{"compound": "Cu₄Y", "space_group": "I4/mmm", "method": "r2SCAN meta-GGA", "hyperbolic spectral bandwidth Δ(ħω) [eV]": 0.00, "mean imaginary part of the interband dielectric function from 800 to 2500 nm": 32}
{"compound": "GaAuSi", "space_group": "C2/m", "method": "r2SCAN meta-GGA", "hyperbolic spectral bandwidth Δ(ħω) [eV]": 0.00, "mean imaginary part of the interband dielectric function from 800 to 2500 nm": 33}